Simulation summary

Compound; Symmetry; Functional; Hole mass (along c) [m_e]; Hole mass (along a) [m_e]
PuHgKS3; #63; r2SCAN+rVV10; 2.0; 6.5